According to PBEsol, L12-ordered Au3Cu has a cell volume V (4 atoms) of 62.80 Å³.